First-principles data

Formula; Symmetry; Functional; Result
K3Au5In; Imma; r2SCAN; "unit-cell volume (Z = 4) 934.6 Å³; volume per atom 25.96 Å³"
FeGe2C6P6; P-31m; r2SCAN+rVV10; "unit-cell volume (15 atoms) 285.1 Å³; volume per atom 19.00 Å³"
V-Rh compound V3Rh5; Cmmm; r2SCAN; "unit-cell volume (16 atoms) 216.3 Å³; volume per atom 13.52 Å³"
silver vanadium fluoride AgVF6; R-3; r2SCAN+U; unit-cell volume (hexagonal axes, 24 atoms) 334.6 Å³
B2 RuGa; Pm-3m; PBE; unit-cell volume (Z = 1) 27.81 Å³
ordered Cd0.5Zn0.5Te; R3m; Stillinger-Weber (force field); "unit-cell volume (hexagonal axes) 372.2 Å³; number of atoms in the cell 12"
scandium indium gallium nitride ScInGa2N4; C2/m; r2SCAN; unit-cell volume (16 atoms) 170.9 Å³
osmium oxide OsO2; P4_2/mnm; B3LYP; "unit-cell volume 66.30 Å³; number of formula units Z 2; volume per atom 11.05 Å³"